Computed values

(ClO2)GeF5 [C2221] was studied in r2SCAN+rVV10 (remark: has imaginary modes), where its wavenumber of the most imaginary phonon mode equals -38 1/cm, its max. phonon frequency equals 1370 1/cm and its highest Γ-point LO phonon wavenumber equals 1370 1/cm.
Experimentally, Fe2O3 (R-3c) has a shear modulus of 91 GPa (hematite, 298 K, isotropic average) and a Young's modulus of 275 GPa (hematite). alpha-iron(III) oxide [R-3c, no. 167] was studied in DFT (r2SCAN), where its G-modulus equals 87 GPa and its E equals 230 GPa.
Li3Ca2US6 [C2/m, no. 12] was studied in hybrid DFT (HSE06), where its calculated VBM–CBM gap equals 2.97 eV.
WPd3 [I4/mmm] was studied in EAM (force field), where its lowest zone-centre optic mode frequency (negative when imaginary) equals 115.9 1/cm.
Within r2SCAN+rVV10, C6H12Cl4Hg2N4 [Fddd] is found to have a calculated E_g^dir of 2.82 eV and a bandgap calculated with spin–orbit coupling (SOC) of 2.77 eV.
Within r2SCAN+rVV10, monolayer TiS3 on Rh(111) (remark: the sheet didn't stay whole) is found to have a work of separation without relaxation of 2.85 J m-2, an interlayer distance of 2.16 Å, a WF of the contact of 5.26 eV and a vacuum-level shift ΔE_vac upon sheet adsorption of -0.289 eV.
Within DFT (r2SCAN), Hf2PtAu3 [P4mm] is found to have a ⟨ε_2^inter⟩ (800–2500 nm) of 12.
C10H6In2F4N4 [C2/m, no. 12] was studied in r2SCAN+D3(BJ), where its volume per atom equals 12.2 Å³ per atom.
Within DFT (r2SCAN), Zr5MnSb2 [I4/mcm, no. 140] is found to have an unsigned on-site spin magnetic moment (Mn, w/ SOC) of 3.52 Bohr magnetons.
Within r2SCAN+rVV10 shifted to the HSE06 gap, Sr4BiPI2 [P2/m, no. 10] is found to have a long-wavelength refractive index of 2.44, an electronic contribution to the dielectric constant of 5.93, a real part of the complex refractive index at 589 nm of 2.85, a long-wavelength birefringence of 0.040, a 589 nm birefringence of 0.280 and a photon energy hν at the 1 per micron onset of direct absorption of 1.70 eV.
Ca3Ni3Si2 [Pnma, no. 62] was studied in DFT (r2SCAN), where its elastic tensor component C11 equals 74.1 GPa, its elastic tensor component C12 equals 34.5 GPa, its elastic tensor component C13 equals 41.2 GPa, its elastic tensor component C22 equals 143 GPa, its elastic tensor component C23 equals 26.8 GPa and its elastic tensor component C33 equals 83.5 GPa.
Measurements on AlPO4 (phase not stated) find a bulk modulus of 36 GPa. AlPO4 [I-4] was studied in r2SCAN+rVV10, where its compression modulus equals 22 GPa.
Within r2SCAN+U+rVV10, CsIn2TiI6 [Cm, no. 8] is found to have a volume per atom of 39.8 Å³ per atom.
MnIr2Te6 [C2/m, no. 12] was studied in DFT (r2SCAN), where its volume per atom equals 25.2 Å³ per atom.
GaTi8N4 [I4/m, no. 87] was studied in DFT (r2SCAN), where its G-modulus equals 74 GPa and its E equals 196 GPa.
a (100)-oriented ScPdGa surface [Pnma, no. 62] (Ga termination above Pd) was studied in DFT (r2SCAN), where its E_vac − E_F equals 4.52 eV.